First-principles data

GGA-PBEsol gives body-centered cubic silver a conventional cell volume of 33.55 Å³ and a number of atoms in the cell of 2. MACE-MPA-0 (machine-learned potential) predicts that NiSn4 (Ccce) has a conventional cell volume (Z = 4) of 466.0 Å³. r²SCAN gives YTi3(BO3)4 (R32) a volume of the unit cell (hexagonal axes) of 618.6 Å³ and a number of atoms in the cell of 60. r2SCAN+rVV10 predicts that Cr₉Te (P-3m1) has a unit cell volume of 302.6 Å³ and a number of formula units Z of 2.